Computed values

At the r²SCAN, harmonic level, cubic Pt3Sb4Th3 in I-43d, no. 220 (element: Sb) shows a one-dimensional root-mean-square displacement of antimony at 298 K from r2SCAN of 0.073 Å.